Simulation summary

With r2SCAN, we obtain for Pd5Zn2Al in Pbam, orthorhombic an atomic volume of 14 Å³/atom.
Calculations on electrons in CdSe2O5 in C2/c with r²SCAN+SOC yield a Seebeck coefficient at room temperature and a carrier concentration of 1e+18 cm⁻³ of -565 μV/K, a Seebeck coefficient at room temperature and a carrier concentration of 1e+19 cm⁻³ of -368 μV/K, a Seebeck coefficient at room temperature and a carrier concentration of 1e+20 cm⁻³ of -180 μV/K and a Seebeck coefficient at room temperature and a carrier concentration of 1e+21 cm⁻³ of -57 μV/K.
Calculations on Na3Ga2V3O12 in C2/c, monoclinic with r²SCAN+U yield an atomic volume of 12 Å³/atom.
Calculations on Nb3Fe10Ga7 in Immm, orthorhombic with r2SCAN yield a net spin moment of 0.0 μ_B/atom.
With HSE06, we obtain for Mo6RuAlC4 in P-6m2, hexagonal (on the lattice of Ti6RuAlC4) a calculated bandgap energy of 0.0 eV.
Calculations on Sn3Si6C in Imm2, orthorhombic (+2% biaxial strain in the (001) plane) with TASK yield an electronic density of states near the Fermi level (within about 0.2 eV) of 0.136 states/eV per atom.
With mBEEF, we obtain for Rb2SF4Cl2 in I4/m an E_form of -1.9 eV/atom.
Calculations on Si3Ge2Sn in P3m1, trigonal (-0.8% uniaxial strain along [0001]) with PBEsol+SOC yield an electronic density of states near the Fermi level (within about 0.2 eV) of 0.084 states/eV per atom.
Calculations on ordered Ba0.25Ca0.75Al2 in P3m1, trigonal with r2SCAN yield a mean Bader basin volume V_Bader of Ba of 25.8 Å3, a mean Bader basin volume V_Bader of Ca of 14.9 Å3 and a mean Bader basin volume V_Bader of Al of 24.9 Å3.
With r²SCAN+SOC, we obtain for Sc2VInN in P4/mmm, tetragonal a MAE density of -0.15 MJ/m³ and a magneto-crystalline anisotropy energy E_MCA of -0.074 meV per magnetic atom.
With HSE06, we obtain for the point defect Te_I in thulium oxyiodide (TmOI) in P4/nmm, tetragonal (remark: 4f levels left out) a trap level E_t − E_v (-/0) of 1.31 eV and a trap depth E_c − E_t (-/0) of 2.96 eV.
With r2SCAN, we obtain for HfNbGaC in P-3m1, trigonal a density of states at the Fermi energy of 0.28 per eV per atom.
Calculations on the point defect Pm_Cd in Mg2CdSeS2 in Cmc21, orthorhombic (in the growth that favours it most) with r²SCAN+rVV10 with HSE06 band edges (remark: further charges may be stable) yield an E_form at the VBM (q = +1) of -1.26 eV and an E_form at the VBM (q = -1) of 5.30 eV.
With r²SCAN+U, we obtain for SrNi3Pd4O12 in Im-3, cubic a position of the reflectivity dip of 540 nm and a dip reflectance of 35 %.
With r²SCAN and r²SCAN+rVV10, we obtain for Te2SO7 in Pmn21, orthorhombic a refractive index for light polarized along the a axis of 2.061, a n (E ∥ b) of 1.987 and a refractive index n_c (E ∥ c) of 2.027.
With r2SCAN, we obtain for EuGd2BeO5 in P21/c, monoclinic a Eu 5d PDOS per atom integrated over occupied states of 0.9, a band center ε_5d − E_VBM of occupied Eu states of -5.65 eV, a Eu 4f PDOS per atom integrated over occupied states of 6.9, a band center ε_4f − E_VBM of occupied Eu states of -0.17 eV, a Gd 5d PDOS per atom integrated over occupied states of 1.2 and a band center ε_5d − E_VBM of occupied Gd states of -5.97 eV.
Calculations on palmierite-type Ba3Nb2O8 in R-3m, rhombohedral (-3% biaxial strain in the (10-10) plane) with r2SCAN (remark: without LO-TO splitting) yield a top zone-centre optical mode of 882 1/cm.
Calculations on Y2Ir4CuP3 in P-4m2, tetragonal with r2SCAN yield a shear modulus G of 71.9 GPa, a Young's modulus E of 193 GPa, a lateral contraction ratio ν of 0.34, a density of 11.4 g cm⁻³, a bulk modulus (K) of 202 GPa and a universal anisotropy index (5G_V/G_R + K_V/K_R − 6) of 0.10.
With r²SCAN+rVV10, we obtain for indium monosulfide (InS) in P63/mmc, hexagonal an aa component of the lattice thermal conductivity tensor at room temperature (BTE with r2SCAN force constants) of 14.29 W/m·K, a BTE-calculated b-direction phonon thermal conductivity κ_ph at room temperature in r2SCAN of 14.29 W/m·K, a c-axis phonon thermal conductivity κ_ph at room temperature (Boltzmann transport equation, r²SCAN meta-GGA) of 2.08 W/m·K, a thermal-conductivity-weighted median phonon mean free path at room temperature from r2SCAN BTE calculations of 65.3 nm, an average LTC at room temperature excluding isotope scattering, from r2SCAN Boltzmann transport calculations of 10.30 W/m·K and a four-phonon scattering rate of heat-carrying phonons normalized to their total rate at room temperature (Boltzmann equation, r2SCAN functional) of 15.3 %.
With r²SCAN+SOC, we obtain for positive charge carriers (holes) in cinnabar-type mercuric telluride (remark: The undoped crystal's own electrons and holes change the coefficient by 10 μV/K or more up to 10¹⁸ per cm³ at 600 K and up to 10¹⁹ at 900 K, and the second set's often at heavier doping and lower temperature too. Those values, of which some even have their sign reversed, hang on the gap, and on giving electrons and holes the same relaxation time. r2SCAN usually makes a gap too narrow. HSE06 gives these bands a gap of 0.89 eV) a largest ratio of power factor to scattering time at room temperature of 6.5 ×10¹⁰ W/(m K² s), a largest ratio of power factor to scattering time at 600 K of 20 ×10¹⁰ W/(m K² s) and a largest ratio of power factor to scattering time at 900 K of 37 ×10¹⁰ W/(m K² s).
With r2SCAN, we obtain for Ti3RhIr2 in P4/mmm, tetragonal a position of the reflectivity dip of 600 nm and a dip reflectance of 52 %.
With r2SCAN, we obtain for titanium niobium oxide (TiNb2O7) in P1, triclinic a net spin moment of 0.0 μ_B/atom.
With r²SCAN+rVV10, we obtain for Sc4Bi3Te in Cmmm, orthorhombic a slope of ω(P) for the highest-energy phonon of 4.7 cm-1/GPa, a Grüneisen constant of the highest-frequency vibration of 1.37, a lowest mode Grüneisen parameter γ_i, excluding modes below 50 cm-1 of -0.5 and an elastic bulk modulus of 67 GPa.
Calculations on Pd2Pt3Cu2 in C2/m, monoclinic with r2SCAN yield an electric field gradient V_zz at Pd of -1.27 ×10²¹ V/m², a size of the Pd NMR quadrupolar coupling C_Q of 20.3 MHz, a highest nuclear quadrupole resonance frequency of palladium of 6.02 MHz, an electric field gradient V_zz at Cu of 1.47 ×10²¹ V/m² and an asymmetry parameter η of the Cu EFG tensor of 0.29.
Experimentally, Tl6SBr4 (P4/mnc) has a formation enthalpy of -791.3 kJ/mol (298 K, EMF). With r²SCAN+rVV10, we obtain for Tl6SBr4 in P4/mnc, tetragonal an E_form of -0.8 eV/atom.
With r²SCAN+rVV10, we obtain for fcc Al (111)/hexagonal Pt2B (0001), fit 3 a work of separation per unit area of 4.54 J m⁻², a minimum distance across the interface d_min of 2.62 Å and a contact potential difference Φ(film) − Φ(substrate) of -1.20 eV.
Calculations on the point defect Mn_Zn in wurtzite zinc(II) oxide in P63mc, hexagonal with HSE06 yield a zero-phonon energy for electron capture at a centre of charge +1 of 1.49 eV, a Franck–Condon relaxation energy on electron trapping by the +1 charge state of 1.25 eV, a mean phonon energy of the q → q − 1 electron-capture transition with q = +1 of 71 meV, a Huang–Rhys factor S (lower bound, electron capture, q = +1) of 17.6 and a classical electron capture barrier for charge state +1 of 0.01 eV.
With r2SCAN, we obtain for CrMn2Pt9 in P4/mmm a net spin moment of 0.0 μ_B/atom.
With r²SCAN+rVV10, we obtain for SiC6N4H8F6 in Cmmm a DOS effective mass m_d* of the conduction band of 4.6 m_e, a 300 K effective density of conduction-band states N_C of 2.5e+20 per cm³, an energy distance from the lowest conduction band to the next of 0.90 eV, an effective hole mass of 1.6 m_e, an effective hole mass for density of states calculations of 3.3 m_e and a VB effective density of states at room temperature of 1.5e+20 per cm³.
With r2SCAN, we obtain for Mg2Pd4AuSb in R-3m, rhombohedral an average partial charge on magnesium by Bader partitioning of 1.62 e, an average partial charge on palladium by Bader partitioning of -0.71 e, an average partial charge on gold by Bader partitioning of -0.63 e and an average partial charge on antimony by Bader partitioning of 0.24 e.
Calculations on Zn2GeS4 in I-42m with r²SCAN, from the elastic constants yield a polycrystalline longitudinal sound velocity of 4.77 km s⁻¹, a polycrystalline transverse sound velocity of 2.73 km s⁻¹ and a Debye characteristic temperature from elastic data of 322 K.
Calculations on Al2VCl8 in C2/c, monoclinic with r²SCAN+U+rVV10 yield an electric field gradient V_zz at Al of -1.74 ×10²¹ V/m², an asymmetry parameter η of the Al EFG tensor of 0.52, a size of the Al NMR quadrupolar coupling C_Q of 6.16 MHz, a highest nuclear quadrupole resonance frequency of aluminum of 1.76 MHz, an electric field gradient V_zz at V of -0.41 ×10²¹ V/m² and an asymmetry parameter η of the V EFG tensor of 0.07.